First-principles data

r2SCAN+rVV10 predicts that C<sub>9</sub>H<sub>6</sub>FeO<sub>8</sub> [P-1] has a volume of the conventional unit cell of 539.5 Å³ and a number of formula units Z of 2.
GFN1-xTB (tight binding) gives W<sub>2</sub>Se<sub>3</sub>S [R3m] (remark: doubtful: it relaxed to a cell whose proportions differ from the given one's by over 8%) a volume of the conventional unit cell (hexagonal axes) of 655.6 Å³, a number of formula units Z of 6 and a volume per atom of 18.21 Å³.
DFT-PBE predicts that CaCdCo2Al8 [Cmmm] has a volume of the conventional unit cell (Z = 2) of 434.6 Å³.
DFT-r2SCAN gives Ti5MoCu2 [I4/mmm] a volume of the conventional unit cell (Z = 2) of 244.5 Å³.